1. Ti2Mg2Se5 (I4/mmm, tetragonal): r2SCAN+rVV10 conventional cell volume 373.9 Å³, number of formula units Z 2